{"compound": "Heusler ScPd2In", "space_group": "Fm-3m", "method": "r²SCAN", "total spin moment [μB/formula unit]": 0.00}
{"compound": "Co4La3Ge4", "space_group": "I-43m", "method": "r²SCAN", "total spin moment per formula unit [μB]": 0.00}